We ran r²SCAN shifted to the HSE06 gap on K2PbSnO4 in #31 and found that its na(589 nm) is 2.06, its n (E ∥ b, λ = 589 nm) is 1.90 and its index of refraction for c-polarized light (589 nm) is 1.89.
When RbCdPuS3 in P21/m is calculated with r²SCAN+rVV10 shifted to the HSE06 gap, the 589 nm refractive index along an indicatrix axis inclined at 34° to a is 2.09, the n at 589 nm along the indicatrix axis 50° from the crystallographic c axis is 2.37 and the n (E ∥ b, λ = 589 nm) is 2.42.
When NaTlCdCl6 in #163 is calculated with r²SCAN+rVV10 shifted to the HSE06 gap, the ordinary refractive index at 589 nm is 1.92 and the index of refraction for c-polarized light (589 nm) is 1.90.
When C20H23N3O6S2 in #1 is calculated with r²SCAN+rVV10 shifted to the HSE06 gap, the 589 nm refractive index along an indicatrix axis inclined at 45° to b is 1.72, the n at 589 nm along the indicatrix axis 41° from the crystallographic c axis is 1.77 and the 589 nm refractive index along an indicatrix axis inclined at 28° to a is 3.88.